Computed values

Compound, Space group, Functional, Result
Ag2Al2SeS3, "C2/m, #12", PET-OMAD-S (machine-learned potential), cell volume 928.1 Å³; number of formula units Z 4
rhodium gallium bromide (RhGaBr6), "C2, #5", HSE06+D3, cell volume V (Z = 2) 445.7 Å³
Hf2V2CN3, "Cmmm, #65", HISS, cell volume V (Z = 2) 166.8 Å³
PbZnSe2, Cm, WC, cell volume V 449.7 Å³; number of formula units Z 4
LaTiO2Te, "P4/mmm, #123", GGA-PBE, unit cell volume (5 atoms) 94.68 Å³
hafnium sulfide (HfS2), "Pca21, #29", AM05, cell volume (12 atoms) 228.8 Å³; volume per atom 19.07 Å³
Ac2B15, R-3m, r²SCAN, "unit cell volume (hexagonal axes, 102 atoms) 1109 Å³"
Sc-Mg compound Sc5Mg3, "P4/mmm, #123", r²SCAN, cell volume (Z = 1) 191.7 Å³; volume per atom 23.96 Å³
CsTlBa2Br6, R3, GGA-PBEsol, unit cell volume (hexagonal axes) 1302 Å³; number of formula units Z 3
beryllium lead sulfide (BePb3S4), "P-43m, #215", SCAN, conventional cell volume (8 atoms) 228.1 Å³
gallium aluminum oxide (GaAlO3), "R-3, #148", SevenNet-l3i5 (machine-learned potential), cell volume V (hexagonal axes) 281.7 Å³; number of formula units Z 6; volume per atom 9.389 Å³
NaAl2S3I, Cm, MACE-MPA-0 (machine-learned potential), cell volume V (Z = 2) 376.4 Å³
LaCuOSe, "P4/nmm, #129", GGA-PBE, unit cell volume 146.7 Å³; number of formula units Z 2; volume per atom 18.34 Å³
Sb(SO4)F3, "P212121, #19", r²SCAN+rVV10, cell volume (36 atoms) 477.7 Å³
NaCoSi2O6, P43212, r²SCAN, cell volume (40 atoms) 539.6 Å³
strontium aluminum zirconium oxide (SrAl2ZrO6), "R32, #155", GGA-PBEsol, "volume of the conventional unit cell (hexagonal axes, Z = 3) 305.6 Å³"
Au, "Im-3m, #229", GGA-PBE, unit-cell volume 36.03 Å³; number of atoms in the cell 2
lithium niobium oxide (Li3NbO4), "I4/mmm, #139", GGA-PBEsol, volume of the conventional unit cell 141.6 Å³; number of atoms in the cell 16
Zr2N2O, "I4/mmm, #139", MACE-MPA-0 (machine-learned potential), unit-cell volume 182.8 Å³; number of atoms in the cell 10
Li2H2OTe, "Pm, #6", GGA-PBEsol, unit-cell volume (Z = 1) 78.24 Å³
InGaPAs, "R3m, #160", WC, "conventional cell volume (hexagonal axes, 12 atoms) 294.8 Å³"
PaHI2, "P63/mmc, #194", r²SCAN+rVV10, volume of the conventional unit cell 218.5 Å³; number of atoms in the cell 8; volume per atom 27.31 Å³
cesium sodium indium chloride (Cs2NaInCl6), "Fm-3m, #225", PET-OMat-S (machine-learned potential), conventional cell volume (Z = 4) 1244 Å³; volume per atom 31.10 Å³
sodium lithium yttrium sulfide (NaLiY2S4), "Cm, #8", GGA-PBEsol, cell volume 331.8 Å³; number of formula units Z 2